[r²SCAN+U] Sr9Ni7O21 (space group R-3c): gap slope with pressure = -7.3 meV/GPa, theoretical gap slope with log volume = 0.84 eV, theoretical least direct gap slope with log volume = 0.62 eV, log moment slope with log volume = 0.15, hydrostatic bulk modulus = 115 GPa
[r²SCAN with HSE06 band edges] Lu2WO6 (space group P2/c), Zr at the Lu position (Zr_Lu), Wyckoff site 4g, x = 0.3, y = 0.32, z = 0.92 (remark: further charges may be stable): zero phonon line (hole capture at charge 0) = 3.74 eV, relaxation energy (hole capture at charge 0) = 0.83 eV, mean phonon energy (hole capture at charge 0) = 78 meV, lower bound on the Huang Rhys factor (hole capture at charge 0) = 10.7, classical barrier to nonradiative capture (hole capture at charge 0) = 2.53 eV, emission peak if radiative (hole capture at charge 0) = 2.90 eV